compound, space group, functional, energy above the hull (EAH) [meV/atom], cohesive energy per atom [eV per atom], density of states at the Fermi level [per eV per atom], γ_band [mJ/(mol K²)], mass per unit volume [g/cm^3], formation energy with SOC [eV per atom]
Mg4IrAg3, P4/mmm, DFT (r2SCAN), 0.0, 3.08, 0.26, 4.88, 7.44, -0.253